Simulation summary

r²SCAN run on cubic Cu₃PF₁₂ (Im-3m, no. 229) finished: magnetic moment per formula unit = 0.00 μB
r2SCAN+rVV10 run on La2O2Te (I4/mmm) finished: total spin moment = 0.00 μB per formula unit
r²SCAN run on γ-Nb₅Si₃ finished: magnetic moment = 0.00 μB/formula unit
r²SCAN run on orthorhombic Be₄BaO₅ (Fmm2, no. 42) finished: total magnetic moment = 0.00 μB per formula unit
r2SCAN+U run on monoclinic AlCoLi₂O₄ (C2/m, no. 12) finished: net magnetic moment = 0.00 μB/formula unit
r2SCAN+U run on monoclinic Mo₃Rh₂O₁₂ (C2/c, no. 15) finished: total spin moment per formula unit = 0.00 μB
r²SCAN run on ThPd2Si2 (I4/mmm) finished: net moment = 0.00 μB/formula unit
optB86b-vdW run on rhombohedral BeCuTe₂ (R3m, no. 160) finished: net magnetic moment = 0.00 μB/formula unit
PBE+U run on K2NaMnF6 (I4/mmm) finished: net magnetic moment = 4.0 μB per formula unit
r2SCAN+rVV10 run on cubic CrYF₆ (Fm-3m, no. 225) (remark: other calculations of this phase find no net moment) finished: total magnetic moment = 3.00 μB per formula unit
HSE run on triclinic Au₂NiPt₃Co₂ (P-1, no. 2) (remark: another spin order may be lower) finished: M_tot per f.u. = 5.75 μ_B
GGA-PBE run on hexagonal Cd₃Pd₂Np (P6/mmm, no. 191) finished: magnetic moment = 4.82 μB per formula unit
GGA-PBE run on tetragonal NiPdCoCr₃ (P4mm, no. 99) (remark: doubtful; another spin order may be lower) finished: net moment per formula unit = 4.86 μB
PBEsol+SOC run on CuTiF6 (Fm-3m) (remark: another spin order may be lower) finished: magnetic moment = 0.99 μB/formula unit
r2SCAN+rVV10 run on hexagonal Ni₂La₂I (P6₃/mmc, no. 194) finished: total spin moment per formula unit = 0.00 μB
GGA-PBE run on orthorhombic U₂CsSe₆ (Immm, no. 71) finished: net moment = 4.00 μB/formula unit